First-principles data

Q: What does r²SCAN+U+rVV10 give for Br6FePt (C2/c, monoclinic)?
A: The magnetic moment is 0.00 μB/formula unit.

Task: estimate the DFT-r2SCAN result for Au2C2NTi4 (P-3m1, trigonal).
Answer: magnetic moment 0.00 μB/formula unit

Task: estimate the r²SCAN+rVV10 result for C2CrHf (I4_1/amd, tetragonal) (remark: another spin order may be lower).
Answer: total magnetic moment 1.91 μB/formula unit

Task: estimate the optB88-vdW result for AsBiSe2Te (R3m, rhombohedral).
Answer: magnetic moment 0.00 μB/formula unit

Task: estimate the DFT-r2SCAN result for NdO6Sc2Y (P4_2/nmc, tetragonal) (remark: 4f moments left out).
Answer: net moment 0.00 μB/formula unit

Task: estimate the r²SCAN+rVV10 result for Cl7Mn2Mo (C2, monoclinic).
Answer: magnetic moment 7.0 μB per formula unit

Q: What does DFT-r2SCAN give for Ba2IrMgO6 (Fm-3m, cubic)?
A: The total spin moment is 0.00 μB/formula unit.

Task: estimate the DFT-PBEsol result for Co4NiCu2 (R-3m) (remark: another spin order may be lower).
Answer: total spin moment 6.46 μB/formula unit

Q: What does DFT-r2SCAN give for BiPd3 (P4/mmm, tetragonal)?
A: The net moment is 0.00 μB/formula unit.

Task: estimate the r²SCAN+rVV10 result for AlCs2InTe4 (C2, monoclinic).
Answer: total magnetic moment per formula unit 0.00 Bohr magnetons

Q: What does r²SCANh give for AgAs8O32Sr3Zr4 (P1, triclinic) (remark: the magnetic order is undecided)?
A: The total magnetic moment per formula unit is 1.00 Bohr magnetons.

Q: What does DFT-r2SCAN give for CaEuU2O8 (R-3m)?
A: The net magnetic moment is 7.00 μB/formula unit.